r²SCAN+rVV10 predicts that monoclinic Hg3S3SeTl2 [Cc, no. 9] has a magnetic moment of 0.00 μB per formula unit.
DFT (r2SCAN) predicts that orthorhombic BiFe2La5 [Fmmm, no. 69] has a net magnetic moment of 0.00 μB/formula unit.
DFT (r2SCAN) predicts that tetragonal Fe2Ge2Yb [I4/mmm, no. 139] has a net magnetic moment per f.u. of 5.54 Bohr magnetons.
DFT (r2SCAN) gives tetragonal FeLu2O4 [I4/mmm, no. 139] (remark: another spin order may be lower) a total spin moment of 3.30 μB/formula unit.
DFT (r2SCAN) predicts that trigonal AsN2U2 [P-3m1, no. 164] has a net magnetic moment of 3.0 μB/formula unit.
hybrid DFT (HSE06) gives tetragonal CaGeN [P4/nmm, no. 129] a magnetic moment per formula unit of 0.00 μB.
DFT-PBE predicts that tetragonal B4CoMo5 [P4/m, no. 83] has a net magnetic moment of 0.00 μB per formula unit.
DFT (r2SCAN) predicts that tetragonal calcium silicon nitride [P41212, no. 92] has a magnetic moment of 0.00 μB per formula unit.
r²SCAN+rVV10 predicts that Pb2HfTiO6 [I4mm] has a total magnetic moment of 0.00 μB per formula unit.
DFT (r2SCAN) predicts that trigonal Mo2N3Ni [P-31m, no. 162] has a magnetic moment per formula unit of 0.56 μB.
DFT-PBEsol gives monoclinic Mn2MoO7Si [Cm, no. 8] (remark: another spin order may be lower) a net moment of 10.00 μB/formula unit.
r²SCAN+U gives orthorhombic CrO6Pt2Ti [Cmmm, no. 65] (remark: the magnetic order is undecided) a magnetic moment per formula unit of 2.31 μB.
DFT (r2SCAN) gives rhombohedral Ni3Sc2Sn2 [R3m, no. 160] a magnetic moment per formula unit of 0.00 μB.
DFT (r2SCAN) gives YAu3Ga [Pnma] a magnetic moment of 0.00 μB/formula unit.
DFT (r2SCAN) gives matlockite-type strontium chloride fluoride a net magnetic moment of 0.00 μB per formula unit.
r²SCAN+D3 predicts that A15 AuNb3 has a net magnetic moment per f.u. of 0.55 Bohr magnetons.
DFT (r2SCAN) predicts that cubic H6RuSr2 [Fm-3m, no. 225] has a magnetic moment per formula unit of 0.00 μB.
DFT-PBE predicts that BeF2 [Amm2] has a total spin moment of 0.00 μB/formula unit.
DFT (r2SCAN) predicts that rhombohedral CeRbS2 [R-3m, no. 166] has a total magnetic moment of 1.0 μB/formula unit.
DFT (r2SCAN) gives rhombohedral F24Mg3Pt5 [R-3, no. 148] a total spin moment per formula unit of 2.00 μB.
DFT (r2SCAN) gives cubic AgS8V4 [F-43m, no. 216] a net moment of 5.33 μB/formula unit.
r²SCAN+rVV10 gives Tl(OH)F2 [C2] a total magnetic moment per formula unit of 0.00 μB.
r²SCAN+U predicts that monoclinic MgO6PdV2 [C2/m, no. 12] has a net magnetic moment of 0.00 μB/formula unit.
r²SCAN+U predicts that Tl2NpF6 [Cmcm] has a total magnetic moment of 3.00 μB/formula unit.